Calculated properties

Compound	Space group	Theory	Remark	Formation energy referenced to the P42/mnm phases of VS₂ and GeS₂ [meV per atom]
VGe₃S₈	Immm, #71	r2SCAN+D3(BJ)	not the ground state; doubtful: the cell and its end members may not have kept one structure	-3.886